{"compound": "NaGeSb", "space_group": "R3m", "method": "PBE0", "theoretical bandgap [eV]": 0.93}